F2MgMn2O8P2 (space group P-1, no. 2) was studied in r2SCAN+U, where its ⟨q_Bader⟩(Mg) equals 1.78 e, its ⟨q_Bader⟩(Mn) equals 1.97 e, its ⟨q_Bader⟩(P) equals 3.89 e, its ⟨q_Bader⟩(O) equals -1.48 e and its ⟨q_Bader⟩(F) equals -0.83 e.